DFT results

When K2PbZr3O8 (R3m) is calculated with r2SCAN, the mean Bader basin volume (K) is 21.0 Å³, the mean Bader basin volume (Pb) is 31.2 Å³, the mean Bader basin volume (Zr) is 10.5 Å³ and the mean Bader basin volume (O) is 16.5 Å³.